[GGA-PBEsol] Be4TiV [F-43m]: unit cell volume (Z = 4) = 247.1 Å³, volume per atom = 10.29 Å³
[MACE-MPA-0 (machine-learned potential)] simple cubic Bi [Pm-3m]: unit cell volume (1 atom) = 35.11 Å³
[GGA-PBEsol] Ga2AsSb [P3m1]: unit cell volume (4 atoms) = 102.4 Å³
[GGA-PBEsol] RuOsTe4 [P2/m]: unit cell volume (6 atoms) = 135.9 Å³
[GGA-PBEsol] MnFe2Co [R-3m] (remark: doubtful): unit cell volume (hexagonal axes) = 123.2 Å³, number of formula units Z = 3
[r²SCAN] La2Cu2In [P4/mbm]: unit cell volume (Z = 2) = 242.7 Å³, volume per atom = 24.27 Å³
[r²SCAN] strontium nitride iodide [R-3m]: unit cell volume (hexagonal axes, 12 atoms) = 325.6 Å³
[GGA-PBE] Cr3Co3Bi2 [P-6m2]: unit cell volume = 122.6 Å³, number of atoms in the cell = 8, volume per atom = 15.32 Å³